DFT results

Task: estimate the PET-OMat-S (machine-learned potential) result for TlIn2WO3F3 (#146).
Answer: cell volume (hexagonal axes, 30 atoms) 571.1 Å³ and volume per atom 19.04 Å³

Q: What does r2SCAN+rVV10 give for Rb2TiSeS2 (#63)?
A: The cell volume is 690.0 Å³ and the number of formula units Z is 4.

Q: What does GGA-PBEsol give for WMoS4 (Cmmm)?
A: The cell volume (12 atoms) is 215.7 Å³.

Q: What does r²SCAN give for Cs2Na3(CN2)2(N3) (#69)?
A: The cell volume (Z = 4) is 904.4 Å³.

Q: What does r²SCAN give for Ba2AgAs (#166)?
A: The cell volume (hexagonal axes) is 480.3 Å³ and the number of formula units Z is 3.

Task: estimate the r²SCAN result for Al2SiCN2 (#36).
Answer: cell volume 249.6 Å³ and number of formula units Z 4

Task: estimate the MS-PBEl result for Pt4S (#114).
Answer: cell volume (10 atoms) 148.7 Å³

Q: What does r2SCAN+D3(BJ) give for AgSeO3 (#2) (remark: doubtful: it relaxed to a cell whose proportions differ from the given one's by over 8%)?
A: The cell volume is 160.3 Å³ and the number of atoms in the cell is 10.

Task: estimate the r²SCAN result for URuB (#62).
Answer: cell volume (12 atoms) 168.1 Å³ and volume per atom 14.01 Å³

Task: estimate the GGA-PBE result for Mn3Ru2Ge3 (#63).
Answer: cell volume 497.6 Å³ and number of atoms in the cell 32

Q: What does PBE+D3(BJ) give for Mo2S3Se (#164)?
A: The cell volume is 214.3 Å³, the number of formula units Z is 2 and the volume per atom is 17.86 Å³.

Task: estimate the PET-OMAD-S (machine-learned potential) result for AlPS2TeSe (P1).
Answer: cell volume 152.5 Å³ and number of formula units Z 1